With r2SCAN with spin–orbit coupling, we obtain for mobile electrons in monoclinic YAs3O9 [Cc, monoclinic] a Seebeck coefficient (1e+18 cm⁻³ doping, 300 K) of -434 uV/K, a Seebeck coefficient (1e+19 cm⁻³ doping, 300 K) of -241 uV/K and a Seebeck coefficient (1e+20 cm⁻³ doping, 300 K) of -84 uV/K. With DFT-r2SCAN, we obtain for tetragonal SrMg2RhZn [P4/mmm, tetragonal] a CIELAB lightness L* of 70, a CIELAB a* (+ red, − green) of -5, a CIELAB yellow-blue coordinate b* of 2 and a chroma C* of 5. Calculations on K2CaZrSe4 [P2/m] with r2SCAN+rVV10 yield an rms displacement of K along the a axis at 298 K of 0.133 Å, an rms displacement of K along the b axis at 298 K of 0.129 Å, an rms thermal displacement of K atoms parallel to c at 298 K of 0.121 Å, an rms displacement of Ca along the a axis at 298 K of 0.094 Å, an rms displacement of Ca along the b axis at 298 K of 0.096 Å and an rms thermal displacement of Ca atoms parallel to c at 298 K of 0.106 Å. With DFT-r2SCAN, we obtain for tetragonal LaRh2Zn9 [I41/amd, tetragonal] a shear elastic modulus of 39.6 GPa, a Young's modulus E of 106 GPa, a ν of 0.33, a calculated density of 8.17 g/cm3, an inverse volume compressibility of 107 GPa and a universal elastic anisotropy index of 0.28. Calculations on Cd-site Y in orthorhombic RbCdCl3 [Pnma, orthorhombic] with r2SCAN+rVV10 with HSE06 band edges yield a 0–0 transition energy for hole capture starting from charge state 0 of 4.00 eV, a relaxation energy for hole capture in charge state 0 of 1.31 eV, a mean phonon energy E_ph for capture of a hole by the 0 charge state of 21 meV, a lower bound on the Huang–Rhys factor S for hole capture in charge state 0 of 61.0, a classical barrier for nonradiative hole capture in charge state 0 of 1.38 eV and an E_em (radiative h⁺ capture, initial charge 0) of 2.69 eV. Calculations on triclinic C8H10FeO4 [P-1, triclinic] with r2SCAN+rVV10 yield an average Bader charge of Fe of 1.47 e, an average Bader charge of H of 0.01 e, an average Bader charge of C of 0.43 e and an average Bader charge of O of -1.26 e. Calculations on rhombohedral YIrF6 [R-3, rhombohedral] with DFT-r2SCAN yield a hull distance of 73 meV/atom, a cohesive energy of the solid of 5.01 eV/atom, a calculated density of 5.50 g/cm3 and a heat of formation with spin-orbit effects included of -2.958 eV/atom. Calculations on monoclinic Tl2Cd3Cl8 [C2/m, monoclinic] with r2SCAN+rVV10 yield a principal component of the electric field gradient at the thallium site of -7.45 ×10²¹ V/m² and an EFG asymmetry (Tl) of 0.28. With DFT-r2SCAN, we obtain for V2Mo5Cr [Pbam] a formation energy of -0.03 eV/atom. Calculations on rhombohedral ordered In0.75Ga0.25Sb0.25As0.75 [R3m, rhombohedral] with GAM yield a calculated E_g of 0.00 eV. With DFT-r2SCAN, we obtain for cubic CaCu3Pt4O12 [Im-3, cubic] a hull distance of 38 meV/atom, a calculated density of 9.46 g/cm3, a heat of formation with spin-orbit effects included of -0.949 eV/atom and a SOC-corrected cohesive energy of 4.37 eV/atom. Calculations on an Y self-interstitial in monoclinic Ba2Y2O5 [C2/m, monoclinic] (at the allowed chemical potentials that minimize its formation energy) with r2SCAN with HSE06 band edges (remark: further charges may be stable) yield an energy of defect formation with the Fermi level at the gap centre of -0.26 eV.